Computed values

| formula | symmetry | functional | density of electronic states g(E) within roughly 0.2 eV on either side of the Fermi level [states/eV per atom] | mean carrier speed at the Fermi energy [10⁵ m/s] |
|---|---|---|---|---|
| Mo2IrCu | No. 25 | WC | 0.698 | 3.904 |